Simulation summary

Q: What does r2SCAN+rVV10 give for SnGa₄NaSb₃ in P-43m?
A: The unit cell volume (Z = 1) is 244.4 Å³.

Q: What does DFT (r2SCAN) give for AmCa₄N₅ in I4/m?
A: The unit cell volume is 291.0 Å³ and the number of formula units Z is 2.

Q: What does MACE-MPA-0 (machine-learned potential) give for CaPdOS in Pmmm?
A: The unit-cell volume is 70.02 Å³ and the number of atoms in the cell is 4.

Task: estimate the DFT-PBE result for HfSi₃O₈ in P-4.
Answer: volume of the unit cell (12 atoms) 224.3 Å³

Q: What does DFT (r2SCAN) give for half-Heusler ErNiSb in F-43m?
A: The unit cell volume is 246.2 Å³, the number of atoms in the cell is 12 and the volume per atom is 20.52 Å³.

Q: What does DFT-PBE give for Ag₂BaSe₂ in P-3m1?
A: The unit cell volume (Z = 1) is 138.3 Å³.

Task: estimate the DFT (LDA) result for GaRe in P2₁3.
Answer: conventional cell volume 113.8 Å³ and number of atoms in the cell 8

Q: What does DFT-PBEsol give for NbLu₂LiO₆ in R3?
A: The unit-cell volume (hexagonal axes) is 373.3 Å³ and the number of atoms in the cell is 30.

Task: estimate the DFT-PBE result for Cd₂Zn₃MgO₆ in Cm.
Answer: conventional cell volume (24 atoms) 330.2 Å³

Q: What does DFT (r2SCAN) give for Nb₃Al₇Ga₄MgO₂₄ in Cm?
A: The cell volume V is 844.7 Å³, the number of atoms in the cell is 78 and the volume per atom is 10.83 Å³.

Q: What does DFT-PBE give for CsCoMnO4 in I-4?
A: The unit cell volume is 267.3 Å³, the number of atoms in the cell is 14 and the volume per atom is 19.09 Å³.

Task: estimate the MACE-MPA-0 (machine-learned potential) result for Bi₄As₂Se₃O in Cm.
Answer: cell volume V 557.5 Å³ and number of atoms in the cell 20

Q: What does rigid-ion Morse (force field) give for ZrCu₂MgO₄ in P-6m2?
A: The cell volume (Z = 1) is 92.89 Å³.

Task: estimate the PET-MAD-S 1.6 (machine-learned potential) result for In₂Au₄SbBi in Fmmm.
Answer: unit cell volume (Z = 4) 758.9 Å³

Q: What does DFT-PBEsol give for MnCuRb₂Cl₆ in P-3m1 (remark: doubtful)?
A: The unit cell volume is 242.0 Å³, the number of formula units Z is 1 and the volume per atom is 24.20 Å³.

Q: What does DFT (r2SCAN) give for ReTl₂O₅ in P321?
A: The cell volume (16 atoms) is 328.3 Å³.

Q: What does DFT (r2SCAN) give for Cu2MgSiS4 in Pmn21?
A: The unit cell volume (Z = 2) is 298.1 Å³.

Task: estimate the DFT (r2SCAN) result for CdLa₂BaO₅ in I4/mcm.
Answer: unit-cell volume (36 atoms) 590.8 Å³

Q: What does EAM (force field) give for Ni₅Co in P4/mmm?
A: The cell volume is 65.64 Å³ and the number of formula units Z is 1.

Q: What does DFT-PBEsol give for Y₃GeC in Pnma?
A: The volume of the unit cell is 432.4 Å³, the number of formula units Z is 4 and the volume per atom is 21.62 Å³.

Task: estimate the r2SCAN+rVV10 result for Sn2MgO2Cl2 in C2/m.
Answer: unit cell volume 274.4 Å³ and number of atoms in the cell 14

Q: What does DFT-PBEsol give for LaPdIn2 in Fm-3m?
A: The unit cell volume (Z = 4) is 361.8 Å³ and the volume per atom is 22.61 Å³.

Task: estimate the DFT (r2SCAN) result for Rh₂Mg₂Sr in P4/mbm.
Answer: unit cell volume (Z = 2) 188.4 Å³

Q: What does DFT (r2SCAN) give for wurtzite indium(III) nitride in P6₃mc?
A: The unit-cell volume is 62.58 Å³, the number of atoms in the cell is 4 and the volume per atom is 15.65 Å³.